DFT results

Q: What does r²SCAN+U give for MnAl2TeO8 (Cmmm)?
A: The hole effective mass along [100] is 1.3 m_0, the hole eff. mass (b direction) is 1.8 m_0 and the hole eff. mass (c direction) is 2.3 m_0.

Task: estimate the HSE06 hybrid DFT result for La on the Ba site in layered perovskite BaLa2In2O7.
Answer: (+/0) level relative to the valence band maximum 4.07 eV and (+/0) level's depth below the conduction band minimum 0.01 eV

Q: What does r²SCAN+U give for a statistically disordered mixed crystal of CaFe0.75Mo0.25O3 (Pnma)?
A: The average Mo–O nearest-neighbor distance is 1.92 Å and the average Fe–O nearest-neighbor distance is 2.00 Å.

Q: What does r²SCAN with HSE06 band edges give for Mg replacing Lu in Fr3Lu(PO4)2 (P-3m1) (remark: further charges may be stable)?
A: The (0/-) level relative to the valence band maximum is 1.67 eV and the (0/-) level's depth below the conduction band minimum is 4.41 eV.

Task: estimate the r²SCAN + SOC result for CB electrons in ordered Hf0.5Zr0.5O2 (I41md).
Answer: Seebeck coefficient S at room temperature and doping concentration 1e+18 cm⁻³ -698 μV/K, Seebeck coefficient S at room temperature and doping concentration 1e+19 cm⁻³ -500 μV/K, Seebeck coefficient S at room temperature and doping concentration 1e+20 cm⁻³ -307 μV/K and Seebeck coefficient S at room temperature and doping concentration 1e+21 cm⁻³ -136 μV/K

Q: What does r2SCAN meta-GGA give for Rb2Zn5P4 (Cmcm)?
A: The electron effective mass along the a axis is 0.20 m_0, the me* along c is 0.24 m_0 and the effective mass of electrons along the crystallographic b axis is 0.28 m_0.

Task: estimate the PET-OMat-S (machine-learned potential) result for ZnSnCl6 (R-3) (biaxial ε∥ = +1.5%, (0001) plane).
Answer: atomic volume 25.0 Å³/atom

Q: What does r2SCAN meta-GGA give for ordered Si0.5Ge0.5O2 (P1)?
A: The atomic volume is 13.0 Å³/atom.